{"compound": "MgGa2Se2Te2", "space_group": "C2", "method": "PBEsol", "volume of the conventional unit cell [Å³]": 394.8, "number of atoms in the cell": 14, "volume per atom [Å³]": 28.20}